Calculated properties

Task: estimate the PET-OMAD-S (machine-learned potential) result for TaNb3P4 (space group Cm).
Answer: volume of the conventional unit cell 238.9 Å³, number of atoms in the cell 16 and volume per atom 14.93 Å³